[r²SCAN] monoclinic Cu6P2Se5S3 (Pm): ion-clamped dielectric constant (r²SCAN) = 10.47
[r²SCAN] tetragonal Li3VS4 (I-42m): ion-clamped dielectric constant (r²SCAN) = 4.63
[r²SCAN] rhombohedral V2W2O11 (R-3m): ion-clamped dielectric constant (r²SCAN) = 5.74
[r²SCAN] cubic Sc3Al5O12 (Ia-3d): ion-clamped dielectric constant (r²SCAN) = 3.70
[r²SCAN] MgSnP2 (I-42d): ion-clamped dielectric constant (r²SCAN) = 8.09
[r²SCAN] tetragonal CaPbS2 (I41/amd): ion-clamped dielectric constant (r²SCAN) = 8.38